Within r²SCAN, tetragonal Mg₃MoPd₁₂ (P4/mmm, #123) is found to have a molybdenum 4d occupation number per atom of 5.0, a band center ε_4d − EF of occupied Mo states of -3.14 eV, a palladium 4d occupation number per atom of 9.4 and a band center ε_4d − EF of occupied Pd states of -2.76 eV.
monoclinic YAgCd (C2/m, #12) was studied in HSE (remark: doubtful: it relaxed to a cell whose proportions differ from the given one's by over 8%), where its calculated band gap equals 0.00 eV.
rhombohedral Zn₄TlP₃ (R-3m, #166) was studied in r²SCAN, where its avg. Bader vol. (Zn) equals 14.3 Å^3, its avg. Bader vol. (Tl) equals 29.2 Å^3 and its avg. Bader vol. (P) equals 24.6 Å^3.
Within r²SCAN, tetragonal ScNiRhSi₃ (I4/mmm, #139) is found to have an electric field gradient Vzz at Sc of -0.40 ×10²¹ V/m², a (Vxx − Vyy)/Vzz at the Sc site of 0.00, an unsigned quadrupole coupling constant (QCC) of Sc of 2.11 MHz, a highest NQR transition frequency for Sc of 0.453 MHz, an electric field gradient Vzz at Ni of -2.95 ×10²¹ V/m² and a (Vxx − Vyy)/Vzz at the Ni site of 0.00.
Within r²SCAN, rhombohedral NaScS₂ (R-3m, #166) is found to have a Fröhlich coupling constant α for electrons of 1.78, a binding energy of the electron polaron of 81 meV, a polaron mass for electrons of 1.1 m_0, a dimensionless Fröhlich hole–phonon coupling constant of 1.74, a polaron binding energy Ep (holes) of 78 meV and a polaron mass for holes of 1.1 m_0.
Within mBEEF, a neutral Zn vacancy (site 1 of 2) in Mg3Cd3Zn2S8 (P-4) (32-atom cell) is found to have a net μ_spin per cell of 2 μ_B and a maximum local spin moment of 0.296 μ_B.
rhombohedral Sr₆YFe(BO₃)₆ (R-3, #148) (evaluated at temperature T = 300 K) was studied in r2SCAN+U, where its median mean free path of heat-carrying phonons equals 18 nm, its median group velocity of heat-carrying phonons equals 3.0 km/s and its median heat-carrier lifetime equals 5.0 ps.
W5Si3-type V₅Si₃ was studied in vdW-DF2, where its cell length a equals 9.531 angstrom and its lattice constant c equals 4.807 angstrom. As measured, it has a = 9.431, c = 4.756 Å (tetragonal).
Zn₀.₆₇In₀.₃₃O₁.₁₆₅ glass was studied in r2SCAN+rVV10 (remark: a learned potential made the glass), where its specific mass equals 6.14 g cm⁻³.
Within r²SCAN, BiMgF6 (R-3) is found to have an avg. Bader vol. (Bi) of 14.5 Å^3, an avg. Bader vol. (Mg) of 4.5 Å^3 and an avg. Bader vol. (F) of 15.8 Å^3.
Within PBEsol with the coupling to phonons, orthorhombic Ti₄N₃ (Cmmm, #65) is found to have a Sommerfeld coefficient of 12.52 mJ/(mol K²).
Within r2SCAN+U, MnF3 (C2/c) (at 300 K) is found to have a frequency ω at which the normalized cumulative κL of 100 nm grains reaches 50% of 85 cm⁻¹ and a frequency ω at which the normalized cumulative κL of 100 nm grains reaches 90% of 293 cm⁻¹.
Within r²SCAN, orthorhombic MgAuAl₂ (Cmcm, #63) is found to have a gold 5d occupation number per atom of 9.6, a band center ε_5d − EF of occupied Au states of -6.23 eV, an aluminum 3p occupation number per atom of 2.6 and a band center ε_3p − EF of occupied Al states of -3.65 eV.
BaAgInF6 (P312) was studied in r²SCAN, where its avg. Bader vol. (Ag) equals 20.7 Å^3, its avg. Bader vol. (Ba) equals 27.0 Å^3, its avg. Bader vol. (In) equals 11.1 Å^3 and its avg. Bader vol. (F) equals 17.2 Å^3.
Within r2SCAN+U, monoclinic Ni₂Ge₃O₈ (C2/m, #12) is found to have a single-crystal elastic constant C44 of 113 GPa, a single-crystal elastic constant C55 of 58.7 GPa, a single-crystal elastic constant C66 of 54.2 GPa, a single-crystal elastic constant C15 of 40.2 GPa, a single-crystal elastic constant C25 of 2.3 GPa and a single-crystal elastic constant C35 of -14.3 GPa.
Within r²SCAN, MoIn4 (Im-3m) is found to have an electronic density of states at the Fermi level N(EF) of 0.067 per eV per atom.
Ca2HfO4 (Pbam) was studied in HSE, where its calculated band gap equals 5.47 eV.
Within r²SCAN, HfB2O5 (P21/c) is found to have a phonon free energy at 50 K of 112 meV atom⁻¹, a phonon free energy at 100 K of 111 meV atom⁻¹, a phonon free energy at 200 K of 107 meV atom⁻¹, a phonon free energy at 298 K of 98 meV atom⁻¹, a phonon free energy at 600 K of 44 meV atom⁻¹ and a phonon free energy at 1000 K of -76 meV atom⁻¹.
A N interstitial defect in Te₀.₃₃₃₃O₀.₆₆₆₇ glass (site-averaged) was studied in HSE (remark: this method failed its lab check; a learned potential made the glass), where its (0/+) thermodynamic transition level above the valence band edge equals 1.80 eV, its donor ionization energy (0/+) equals 2.12 eV, its acceptor ionization energy (-/0) equals 1.87 eV, its (-/0) thermodynamic transition level below the conduction band edge equals 2.05 eV, its (3-/2-) thermodynamic transition level above the valence band edge equals 1.10 eV and its (3-/2-) thermodynamic transition level below the conduction band edge equals 2.82 eV.
Within r²SCAN, a neutral Nb interstitial in trigonal ordered Ta₀.₅Nb₀.₅C (P31m, #157) (36-atom cell, chemical potentials of the pure elements) is found to have an energy of formation of 0.91 eV.
Within r²SCAN, NbZnGa2 (P4/mmm) is found to have a gallium 4p occupation number per atom of 2.3 and a band center ε_4p − EF of occupied Ga states of -4.67 eV.
tetragonal CaAg₄Au₄ (I4/mmm, #139) was studied in r²SCAN, where its Im ε_inter at ħω = 3 eV equals 3.9 and its Im ε_inter at ħω = 5 eV equals 5.3.
orthorhombic Ba₂Sr₂Fe₄O₁₁ (Cmmm, #65) was studied in r2SCAN+U, where its Ba root mean square displacement (1D RMSD) at 0 K equals 0.034 angstrom, its Sr root mean square displacement (1D RMSD) at 0 K equals 0.038 angstrom, its Fe root mean square displacement (1D RMSD) at 0 K equals 0.038 angstrom and its O root mean square displacement (1D RMSD) at 0 K equals 0.060 angstrom.
monoclinic C₁₁H₁₂ClN (P2₁, #4) was studied in r2SCAN+rVV10, where its m*h,b equals 2.3 m_0, its effective mass of holes at an angle of 21° to [101] equals 9.7 m_0 and its effective mass of holes at an angle of 14° to [10−1] equals 12 m_0.